Calculated properties

- Co3Pd intermetallic (P-6m2): DFT-PBEsol total magnetic moment 5.38 μB per formula unit
- tetragonal KN3: DFT-HSE06 total magnetic moment 0.00 μB per formula unit
- Ti15Sr16PoO48 (R-3): DFT-r2SCAN total magnetic moment per formula unit 0.00 μB
- TiAu2Cu (P4/mmm): DFT-r2SCAN (remark: another spin order may be lower) total magnetic moment 0.84 μB per formula unit
- NiAlTaO6 (P6322): r2SCAN+U magnetic moment 0.00 μB per formula unit
- Sc2CrGa3 (P63/mmc): DFT-r2SCAN total spin moment 3.13 μB/formula unit
- CoPd4Ga2 intermetallic (Pnma): DFT-PBE net magnetic moment 0.00 μB per formula unit
- lithium cobalt fluoride (LiCo2F6) (P1): r2SCAN+U magnetic moment 1.00 μB per formula unit
- CdH4P2O4 (C2/c): r2SCAN+D4 magnetic moment 0.00 μB/formula unit
- barium manganese iridium oxide (Ba3Mn2IrO9) (R-3m): r2SCAN+U magnetic moment 0.00 μB/formula unit
- C2H8Co3O10S2 (P21/c): r2SCAN+rVV10 total spin moment per formula unit 0.00 μB
- hexagonal ZrO (P-62m): DFT-r2SCAN magnetic moment 0.00 μB/formula unit
- Ti10Hg2PbB16 (P3m1): DFT-PBEsol total magnetic moment 0.00 μB per formula unit
- Pr4N3Br (P63/mmc): DFT-r2SCAN (remark: 4f moments left out) magnetic moment per formula unit 0.00 μB
- YIr intermetallic (Fm-3m): DFT-r2SCAN net moment 0.00 μB/formula unit
- scandium magnesium carbide (Sc2Mg4C) (R-3m): DFT-r2SCAN (remark: the magnetic order is undecided) M_tot per f.u. 0.73 Bohr magnetons
- uranium rhenium oxide (UReO6) (P21/m): r2SCAN+rVV10 total magnetic moment 0.00 μB per formula unit
- indium tantalum sulfide (InTa2S4) (Imm2): r2SCAN+rVV10 magnetic moment 0.00 μB/formula unit
- magnesium copper arsenide (MgCuAs) (Cmcm): DFT-r2SCAN net magnetic moment 0.00 μB per formula unit
- Heusler Ni2MnSi: DFT (LDA) total magnetic moment 3.60 μB/formula unit
- KSnAs (P63mc): DFT-r2SCAN total spin moment 0.00 μB per formula unit
- BaSrPtH6 (Aea2): DFT-r2SCAN total magnetic moment 0.00 μB/formula unit
- Zr3SeCl7 (P3m1): r2SCAN+rVV10 magnetic moment 0.00 μB/formula unit
- BaSbO5H3 (P1): r2SCAN+rVV10 magnetic moment per formula unit 0.00 μB